First-principles data

[r²SCAN+SOC] orthorhombic Ca₂SnTe₃ [Immm] (remark: The undoped crystal's own electrons and holes change the coefficient by 10 μV/K or more up to 10¹⁸ per cm³ at 900 K, and the second set's often at heavier doping and lower temperature too. Those values hang on the gap, and on giving electrons and holes the same relaxation time. r2SCAN usually makes a gap too narrow. HSE06 gives these bands a gap of 1.51 eV): intrinsic Seebeck coefficient along the a axis at 600 K = -336 μV K⁻¹, intrinsic Seebeck coefficient along the a axis at 900 K = -99 μV K⁻¹, intrinsic Seebeck coefficient along the b axis at 600 K = -424 μV K⁻¹, intrinsic Seebeck coefficient along the b axis at 900 K = -298 μV K⁻¹, undoped thermopower at 600 K with ∇T along c = 649 μV K⁻¹, undoped thermopower at 900 K with ∇T along c = 400 μV K⁻¹